{"formula": "BiAlSe", "sg": "P2_1/m, No. 11", "xc": "r²SCAN+rVV10", "energy above the convex hull [meV per atom]": 52, "E_coh [eV per atom]": 3.50, "volumetric mass density [g/cm3]": 5.83, "spin-orbit-corrected formation energy per atom [eV per atom]": -0.478}
{"formula": "Mg3Pd4Cu", "sg": "R-3m, No. 166", "xc": "DFT-r2SCAN", "average QTAIM charge of Mg [e]": 1.59, "average QTAIM charge of Pd [e]": -1.20, "average QTAIM charge of Cu [e]": 0.04}
{"formula": "ScAuIn (10-10) surface", "sg": "P6_3/mmc, No. 194", "case": "t_film = 12.4 Å", "xc": "DFT-HSE06", "remark": "doubtful: it includes the strain energy of another functional's geometry", "γ_surf [J/m2]": 1.32}
{"formula": "CaHfZn2", "sg": "P4/mmm, No. 123", "xc": "DFT-r2SCAN", "imaginary dielectric function ε_2 (interband only) at 3 eV": 11, "imaginary dielectric function ε_2 (interband only) at 5 eV": 5.6}
{"formula": "Sc3ZrSn2N2", "sg": "P3m1", "xc": "DFT-r2SCAN", "unscreened Drude plasma energy [eV]": 4.01, "smallest principal Drude plasma energy ħω_p [eV]": 2.00, "ħω of the lowest plasmon [eV]": 13.86, "solar-weighted absorptance of an optically thick sample [%]": 45, "fraction of daylight transmitted by a 10-nm-thick film [%]": 27, "hyperbolic spectral bandwidth Δ(ħω) [eV]": 0.00}
{"formula": "Ca3W2As6", "sg": "I4/mmm, No. 139", "xc": "rev-vdW-DF2", "density of states within about 0.4 eV of the Fermi energy [states/eV per atom]": 0.550}
{"formula": "Co2NiIn3", "sg": "C2/m, No. 12", "xc": "DFT-r2SCAN", "computed band-gap energy [eV]": 0.00}
{"formula": "Zr2VB4", "sg": "Immm, No. 71", "case": "(001)-plane biaxial strain: +2.4%", "xc": "DFT-HSE06", "volume per atom [A^3/atom]": 11.2}